Simulation summary

## Cu₄MgSc₂Y in R3̄m
r2SCAN results
yttrium 4d density of states at the Fermi energy per eV per yttrium atom: 0.79
scandium 3d density of states at the Fermi energy per eV per scandium atom: 1.05
copper 3d density of states at the Fermi energy per eV per copper atom: 0.091

## Ni₁₁Hf₉ in I4/m
r2SCAN results
hafnium 5d density of states at the Fermi energy per eV per hafnium atom: 0.52
nickel 3d density of states at the Fermi energy per eV per nickel atom: 0.30

## AlAg₅ in Cm
r2SCAN results
silver 4d density of states at the Fermi energy per eV per silver atom: 0.043
aluminum 3p density of states at the Fermi energy per eV per aluminum atom: 0.49

## Cu₁₂Sb₄S₁₃ tetrahedrite
r2SCAN results
copper 3d density of states at the Fermi energy per eV per copper atom: 0.71
antimony 5s density of states at the Fermi energy per eV per antimony atom: 0.019
antimony 5p density of states at the Fermi energy per eV per antimony atom: 0.14
sulfur 3p density of states at the Fermi energy per eV per sulfur atom: 0.57

## NbBaS₃ in P6₃/mmc
r2SCAN results
barium 5d density of states at the Fermi energy per eV per barium atom: 0.12
niobium 4d density of states at the Fermi energy per eV per niobium atom: 0.79
sulfur 3p density of states at the Fermi energy per eV per sulfur atom: 0.12

## CoY₂P in Amm2
r2SCAN results
yttrium 4d density of states at the Fermi energy per eV per yttrium atom: 0.55
cobalt 3d density of states at the Fermi energy per eV per cobalt atom: 0.53
phosphorus 3p density of states at the Fermi energy per eV per phosphorus atom: 0.074

## AuNiBa₃ in C2/m
r²SCAN+rVV10 results
barium 5d density of states at the Fermi energy per eV per barium atom: 0.82
nickel 3d density of states at the Fermi energy per eV per nickel atom: 0.52
gold 5d density of states at the Fermi energy per eV per gold atom: 0.036

## Au5Zn2Ga2 in C2/m
r2SCAN results
gold 5d density of states at the Fermi energy per eV per gold atom: 0.072
zinc 3d density of states at the Fermi energy per eV per zinc atom: 0.005
gallium 4s density of states at the Fermi energy per eV per gallium atom: 0.10
gallium 4p density of states at the Fermi energy per eV per gallium atom: 0.41

## Ga₃Au₃Ca in P2₁/m
r2SCAN results
calcium 3d density of states at the Fermi energy per eV per calcium atom: 0.38
gold 5d density of states at the Fermi energy per eV per gold atom: 0.088
gallium 4s density of states at the Fermi energy per eV per gallium atom: 0.083
gallium 4p density of states at the Fermi energy per eV per gallium atom: 0.41

## Lu2CoGa3 in P-3m1
r2SCAN results
lutetium 5d density of states at the Fermi energy per eV per lutetium atom: 0.35
lutetium 4f density of states at the Fermi energy per eV per lutetium atom: 0.002
cobalt 3d density of states at the Fermi energy per eV per cobalt atom: 0.49
gallium 4s density of states at the Fermi energy per eV per gallium atom: 0.014
gallium 4p density of states at the Fermi energy per eV per gallium atom: 0.11

## YFe5P3 in Pnma
r2SCAN results
yttrium 4d density of states at the Fermi energy per eV per yttrium atom: 0.29
iron 3d density of states at the Fermi energy per eV per iron atom: 0.63
phosphorus 3p density of states at the Fermi energy per eV per phosphorus atom: 0.15

## ZnAu₃ in I4₁/acd
r2SCAN results
gold 5d density of states at the Fermi energy per eV per gold atom: 0.054
zinc 3d density of states at the Fermi energy per eV per zinc atom: 0.003